First-principles data

[r2SCAN] CaSO4 in P6222: vibrational entropy S_vib at T = 50 K = 7.8 J/(mol K), vibrational entropy S_vib at T = 100 K = 30.0 J/(mol K), vibrational entropy S_vib at T = 200 K = 73.8 J/(mol K), vibrational entropy S_vib at T = 298 K = 109.2 J/(mol K), vibrational entropy S_vib at T = 600 K = 189.0 J/(mol K), vibrational entropy S_vib at T = 1000 K = 258.0 J/(mol K) [expt.: standard entropy = 108.4 J/(mol K) (soluble β, 298.15 K)]
[r2SCAN] V₃B₄ in Immm: vibrational entropy S_vib at T = 50 K = 0.7 J/(mol K), vibrational entropy S_vib at T = 100 K = 7.7 J/(mol K), vibrational entropy S_vib at T = 200 K = 39.2 J/(mol K), vibrational entropy S_vib at T = 298 K = 75.6 J/(mol K), vibrational entropy S_vib at T = 600 K = 169.4 J/(mol K), vibrational entropy S_vib at T = 1000 K = 250.6 J/(mol K)